AgRuF6 in P-31c; DFT (r2SCAN); magnetic moment 0.00 μB/formula unit
Fe6MnGe6 in P6/mmm, No. 191; DFT (r2SCAN); magnetic moment 16.95 μB/formula unit
C15 Pt2Tm; HSEsol (remark: 4f moments left out); magnetic moment 0.00 μB/formula unit
Au3BaSb in Cmcm, No. 63; DFT (r2SCAN); magnetic moment 0.00 μB/formula unit
InNiTlF6 in P312, No. 149; SCAN+rVV10; magnetic moment 2.00 μB/formula unit
MgCoPb2O4 in P4/mmm, No. 123; rVV10 (remark: another spin order may be lower); magnetic moment 0.55 μB/formula unit
CuFeSbAsO6 in R3, No. 146; DFT (r2SCAN) (remark: another spin order may be lower); magnetic moment 3.0 μB/formula unit
HoNa2RbI6 in C2, No. 5; r2SCAN+rVV10 (remark: 4f moments left out); magnetic moment 0.00 μB/formula unit
WTlCs2F6 in Fm-3m, No. 225; r2SCAN+U; magnetic moment 3.0 μB/formula unit
SrCrF8 in P2/m; r2SCAN+rVV10; magnetic moment 1.28 μB/formula unit
TiCrCuS4 in P2/m, No. 10; DFT (r2SCAN); magnetic moment 0.00 μB/formula unit
SnIn2Eu in P4/mmm, No. 123; DFT (r2SCAN); magnetic moment 0.00 μB/formula unit
Fe2Y2O3S3 in P-4m2, No. 115; PW91 (remark: another spin order may be lower); magnetic moment 4.68 μB/formula unit
GaFeBa2 in R3m, No. 160; DFT (r2SCAN); magnetic moment 0.00 μB/formula unit
Hf9Mg6N16 in I-42m, No. 121; hybrid DFT (HSE06); magnetic moment 0.00 μB/formula unit
double perovskite TaCrCa2O6; r2SCAN+U; magnetic moment 0.00 μB/formula unit
CuNi5 in P4/mmm, No. 123; optB88-vdW; magnetic moment 2.66 μB/formula unit
Cu26Y in Fm-3m, No. 225; DFT-PBEsol; magnetic moment 0.00 μB/formula unit
VGeO4 in I-4, No. 82; DFT (r2SCAN); magnetic moment 1.00 μB/formula unit
Be2MgP2 in P-3m1, No. 164; r2SCAN+rVV10; magnetic moment 0.00 μB/formula unit
delafossite AlAgO2 in R-3m, No. 166; DFT (r2SCAN); magnetic moment 0.00 μB/formula unit
CdSc3C in Pm-3m, No. 221; DFT (r2SCAN) (remark: the magnetic order is undecided); magnetic moment 0.8 μB/formula unit
Cr3PbS5 in C2/m, No. 12; DFT (r2SCAN); magnetic moment 0.20 μB/formula unit
Ba2CuSi in R3m; r2SCAN+rVV10; magnetic moment 0.00 μB/formula unit
AlYH6 in R-3m, No. 166; r2SCAN+rVV10; magnetic moment 0.00 μB/formula unit
CoMn2V3 in P4/mmm, No. 123; DFT-PBEsol; magnetic moment 1.55 μB/formula unit
Zn7Ir10Sc3 in C2/m, No. 12; DFT (r2SCAN); magnetic moment 0.00 μB/formula unit
W2LuLiO8 in P2/c, No. 13; DFT (r2SCAN); magnetic moment 0.00 μB/formula unit
La2Co15Br2 in P-3; DFT-PBE; magnetic moment 22.75 μB/formula unit
BiTeS4 in P-1, No. 2; r2SCAN+rVV10; magnetic moment 0.00 μB/formula unit
MnSeTe in P3m1, No. 156; DFT (LDA); magnetic moment 2.33 μB/formula unit
gamma-LiBO2; BEEF-vdW; magnetic moment 0.00 μB/formula unit